First-principles data

Formula	Space group	Theory	Result
CaMg2Au4Ga	R-3m	DFT (r2SCAN)	unscreened free-electron (Drude) plasma energy 5.85 eV; lowest principal unscreened plasma frequency 5.69 eV; −Re(ε)/Im(ε) at a wavelength of 633 nm 0.51; percentage of solar radiation absorbed by an opaque slab 27 %; visible light transmission (VLT) through a 10 nm film 19 %
KTh₂Se₆	Immm	r2SCAN+rVV10	unscreened free-electron (Drude) plasma energy 3.97 eV; lowest principal unscreened plasma frequency 0.16 eV; position of the lowest plasmon resonance 14.71 eV; threshold photon energy ħω_ib for interband absorption 1.49 eV; percentage of solar radiation absorbed by an opaque slab 63 %
Sr₂Zn₃Ga	Cm	DFT (r2SCAN)	unscreened free-electron (Drude) plasma energy 3.51 eV; lowest principal unscreened plasma frequency 2.77 eV; position of the lowest plasmon resonance 11.26 eV; −Re(ε)/Im(ε) at a wavelength of 633 nm 0.30; percentage of solar radiation absorbed by an opaque slab 39 %; visible light transmission (VLT) through a 10 nm film 25 %
Sc₃Pt₂Zn	P3̄m1	DFT (r2SCAN)	unscreened free-electron (Drude) plasma energy 4.92 eV; lowest principal unscreened plasma frequency 3.88 eV; position of the lowest plasmon resonance 12.78 eV; −Re(ε)/Im(ε) at a wavelength of 633 nm 0.57; percentage of solar radiation absorbed by an opaque slab 41 %; visible light transmission (VLT) through a 10 nm film 49 %
erbium monosilicide	Cmcm	DFT (r2SCAN)	unscreened free-electron (Drude) plasma energy 3.99 eV; lowest principal unscreened plasma frequency 2.22 eV; position of the lowest plasmon resonance 15.36 eV; percentage of solar radiation absorbed by an opaque slab 52 %; visible light transmission (VLT) through a 10 nm film 31 %; spectral width of the hyperbolic regime 0.43 eV
Y₈CuTe₄Se₃	R3̄m	r2SCAN+rVV10	unscreened free-electron (Drude) plasma energy 2.56 eV; lowest principal unscreened plasma frequency 2.34 eV; position of the lowest plasmon resonance 15.93 eV; −Re(ε)/Im(ε) at a wavelength of 633 nm 0.05; percentage of solar radiation absorbed by an opaque slab 56 %; visible light transmission (VLT) through a 10 nm film 63 %
Y₄Mg₃Al	R3̄m	DFT (r2SCAN)	unscreened free-electron (Drude) plasma energy 2.83 eV; lowest principal unscreened plasma frequency 2.55 eV; position of the lowest plasmon resonance 12.05 eV; percentage of solar radiation absorbed by an opaque slab 46 %; visible light transmission (VLT) through a 10 nm film 25 %; spectral width of the hyperbolic regime 0.00 eV
Mg₆CuSi	Amm2	DFT (r2SCAN)	unscreened free-electron (Drude) plasma energy 5.47 eV; lowest principal unscreened plasma frequency 5.22 eV; position of the lowest plasmon resonance 12.32 eV; −Re(ε)/Im(ε) at a wavelength of 633 nm 0.98; percentage of solar radiation absorbed by an opaque slab 23 %; visible light transmission (VLT) through a 10 nm film 20 %
SrCa5Ga6	Cmmm	DFT (r2SCAN)	unscreened free-electron (Drude) plasma energy 5.59 eV; lowest principal unscreened plasma frequency 4.33 eV; position of the lowest plasmon resonance 11.25 eV; −Re(ε)/Im(ε) at a wavelength of 633 nm 1.1; percentage of solar radiation absorbed by an opaque slab 31 %; visible light transmission (VLT) through a 10 nm film 41 %
TaPt₂Zn₂	Cmmm	DFT (r2SCAN)	unscreened free-electron (Drude) plasma energy 5.60 eV; lowest principal unscreened plasma frequency 3.13 eV; position of the lowest plasmon resonance 13.90 eV; −Re(ε)/Im(ε) at a wavelength of 633 nm 0.01; percentage of solar radiation absorbed by an opaque slab 40 %
Nb2Pd8Ge	Immm	DFT (r2SCAN)	unscreened free-electron (Drude) plasma energy 3.24 eV; lowest principal unscreened plasma frequency 1.63 eV; position of the lowest plasmon resonance 9.67 eV; percentage of solar radiation absorbed by an opaque slab 42 %; visible light transmission (VLT) through a 10 nm film 13 %; spectral width of the hyperbolic regime 0.00 eV
RhIrPd₂	R3m	DFT (r2SCAN)	unscreened free-electron (Drude) plasma energy 6.23 eV; lowest principal unscreened plasma frequency 5.61 eV; −Re(ε)/Im(ε) at a wavelength of 633 nm 0.71; percentage of solar radiation absorbed by an opaque slab 22 %; visible light transmission (VLT) through a 10 nm film 14 %; spectral width of the hyperbolic regime 0.00 eV
Sr₂IrCu	R3m	r2SCAN+rVV10	unscreened free-electron (Drude) plasma energy 2.35 eV; lowest principal unscreened plasma frequency 2.13 eV; position of the lowest plasmon resonance 6.45 eV; percentage of solar radiation absorbed by an opaque slab 49 %; visible light transmission (VLT) through a 10 nm film 38 %; spectral width of the hyperbolic regime 0.00 eV
Y2IrAgC	P4/mmm	DFT (r2SCAN)	unscreened free-electron (Drude) plasma energy 3.93 eV; lowest principal unscreened plasma frequency 3.81 eV; percentage of solar radiation absorbed by an opaque slab 51 %; visible light transmission (VLT) through a 10 nm film 35 %; spectral width of the hyperbolic regime 0.00 eV
La₅NiAg₄	P4/mmm	DFT (r2SCAN)	unscreened free-electron (Drude) plasma energy 4.38 eV; lowest principal unscreened plasma frequency 3.91 eV; position of the lowest plasmon resonance 10.77 eV; −Re(ε)/Im(ε) at a wavelength of 633 nm 0.19; percentage of solar radiation absorbed by an opaque slab 41 %; visible light transmission (VLT) through a 10 nm film 32 %
Sc5Co4Ru	P4/mmm	DFT (r2SCAN)	unscreened free-electron (Drude) plasma energy 2.92 eV; lowest principal unscreened plasma frequency 2.21 eV; position of the lowest plasmon resonance 13.13 eV; percentage of solar radiation absorbed by an opaque slab 47 %; visible light transmission (VLT) through a 10 nm film 24 %; spectral width of the hyperbolic regime 0.00 eV